| Formula | Space group | Theory | Volume of the conventional unit cell [Å³] | Number of atoms in the cell |
|---|---|---|---|---|
| S3O8 | P1 | r2SCAN | 174.3 | 11 |